Simulation summary

Ag2CuGeTe4 (I-42m)
functional: BEEF-vdW
cell volume V (Z = 2): 497.7 Å³

BaMgSn2S6 (P1, no. 1)
functional: r²SCAN+rVV10
unit-cell volume (10 atoms): 260.1 Å³

GaAlAsSb (Pmm2, no. 25)
functional: MACE-MPA-0 (machine-learned potential)
unit cell volume: 106.2 Å³
number of atoms in the cell: 4

BaSrMnSnO6 (P3m1, no. 156)
functional: DFT-PBE
cell volume (Z = 1): 152.3 Å³